[r2SCAN meta-GGA] MgRh6Ge3P (space group No. 187): energy above the ground-state hull = 26 meV per atom, cohesive energy E_c = 5.13 eV per atom, total density of states (TDOS) at E_F = 0.38 per eV per atom, band value of the electronic specific heat coefficient = 9.8 mJ/(mol K²), mass per unit volume = 9.15 g/cm^3
[r2SCAN meta-GGA] ScRu2In (space group No. 225): energy above the ground-state hull = 78 meV per atom, cohesive energy E_c = 5.06 eV per atom, total density of states (TDOS) at E_F = 1.20 per eV per atom, band value of the electronic specific heat coefficient = 11.28 mJ/(mol K²), mass per unit volume = 9.16 g/cm^3
[r2SCAN meta-GGA] Er3Pt4 (space group R-3) (remark: 4f levels left out): energy above the ground-state hull = 0.0 meV per atom, total density of states (TDOS) at E_F = 0.33 per eV per atom, band value of the electronic specific heat coefficient = 5.39 mJ/(mol K²), mass per unit volume = 15.39 g/cm^3, SOC-corrected formation energy = -1.352 eV per atom
[r2SCAN meta-GGA] Sc4GaSiC2 (space group P-6m2): energy above the ground-state hull = 94 meV per atom, cohesive energy E_c = 5.48 eV per atom, total density of states (TDOS) at E_F = 0.28 per eV per atom, band value of the electronic specific heat coefficient = 5.28 mJ/(mol K²), mass per unit volume = 3.72 g/cm^3
[r2SCAN meta-GGA] La2Zn15Ga2 (space group No. 166): energy above the ground-state hull = 41 meV per atom, cohesive energy E_c = 2.17 eV per atom, total density of states (TDOS) at E_F = 0.21 per eV per atom, band value of the electronic specific heat coefficient = 9.5 mJ/(mol K²), mass per unit volume = 7.43 g/cm^3
[r2SCAN+rVV10] Ca2PuTe3 (space group No. 71): energy above the ground-state hull = 32 meV per atom, cohesive energy E_c = 4.34 eV per atom, total density of states (TDOS) at E_F = 0.30 per eV per atom, band value of the electronic specific heat coefficient = 4.32 mJ/(mol K²), mass per unit volume = 6.10 g/cm^3, SOC-corrected formation energy = -1.691 eV per atom
[r2SCAN meta-GGA] Zr6MnSn2 (space group P-62m): energy above the ground-state hull = 22 meV per atom, cohesive energy E_c = 5.26 eV per atom, total density of states (TDOS) at E_F = 0.75 per eV per atom, band value of the electronic specific heat coefficient = 15.93 mJ/(mol K²), mass per unit volume = 7.02 g/cm^3, SOC-corrected formation energy = -0.384 eV per atom
[r2SCAN meta-GGA] MoFe2B4 (space group No. 71): energy above the ground-state hull = 30 meV per atom, cohesive energy E_c = 5.99 eV per atom, total density of states (TDOS) at E_F = 0.31 per eV per atom, band value of the electronic specific heat coefficient = 5.11 mJ/(mol K²), mass per unit volume = 7.11 g/cm^3
[r2SCAN meta-GGA] Sr2Ir3Sn5 (space group No. 72): energy above the ground-state hull = 29 meV per atom, cohesive energy E_c = 4.65 eV per atom, total density of states (TDOS) at E_F = 0.43 per eV per atom, band value of the electronic specific heat coefficient = 10.2 mJ/(mol K²), mass per unit volume = 9.67 g/cm^3, SOC-corrected formation energy = -0.511 eV per atom
[r2SCAN+U] BaLa2Co3O9 (space group No. 147): energy above the ground-state hull = 48 meV per atom, total density of states (TDOS) at E_F = 0.08 per eV per atom, band value of the electronic specific heat coefficient = 3.0 mJ/(mol K²), mass per unit volume = 7.01 g/cm^3
[r2SCAN meta-GGA] V6Mo (space group No. 12): energy above the ground-state hull = 7 meV per atom, cohesive energy E_c = 4.86 eV per atom, total density of states (TDOS) at E_F = 1.23 per eV per atom, band value of the electronic specific heat coefficient = 20.30 mJ/(mol K²), mass per unit volume = 6.97 g/cm^3
[r2SCAN meta-GGA] Ca4CuZn (space group No. 123): energy above the ground-state hull = 40 meV per atom, cohesive energy E_c = 2.37 eV per atom, total density of states (TDOS) at E_F = 0.74 per eV per atom, band value of the electronic specific heat coefficient = 10.50 mJ/(mol K²), mass per unit volume = 2.72 g/cm^3